[r2SCAN+rVV10] KPd2Te3 (space group R-3m, No. 166): unit cell volume (hexagonal axes, 36 atoms) = 1050 Å³, volume per atom = 29.17 Å³
[DFT (PBEsol)] Ba2ZrPbO6 (space group P4/mmm): unit cell volume (Z = 1) = 150.8 Å³